Calculated properties

- LiHg₂Cd₈MoS₁₂ in P1, no. 1: r²SCAN+rVV10 unit cell volume (24 atoms) 585.1 Å³
- WRhIr4 in Cmmm: r2SCAN unit cell volume (Z = 2) 172.0 Å³
- Ni₁₄GaAs in P4/mmm, no. 123: r2SCAN unit cell volume 173.6 Å³, number of atoms in the cell 16, volume per atom 10.85 Å³
- Pb₂BiTaO₆ in Pmm2, no. 25: rev-vdW-DF2 unit cell volume 169.6 Å³, number of atoms in the cell 10
- L12 Pt3Ag in Pm-3m: r2SCAN unit cell volume 62.48 Å³, number of formula units Z 1
- La₄MgSb₅ in I4/m, no. 87: r2SCAN unit cell volume 682.4 Å³, number of formula units Z 2
- LiCaB₉ in P4/mmm, no. 123: r2SCAN unit cell volume 216.9 Å³, number of formula units Z 2
- delafossite PdCrO₂: r²SCAN+D3 unit cell volume (hexagonal axes, Z = 3) 132.5 Å³
- high-temperature clinoenstatite (magnesium metasilicate) in C2/c, no. 15: rigid-ion Morse (force field) unit cell volume (Z = 8) 441.5 Å³
- Mn₅NiRh₄ in P4/mmm, no. 123: r2SCAN unit cell volume 135.9 Å³, number of atoms in the cell 10
- LaAlTiSnO₆ in R3, no. 146: r²SCANh unit cell volume (hexagonal axes) 346.2 Å³, number of atoms in the cell 30, volume per atom 11.54 Å³
- AlB2-type MgB2 in P6/mmm: LDA unit cell volume 27.65 Å³, number of formula units Z 1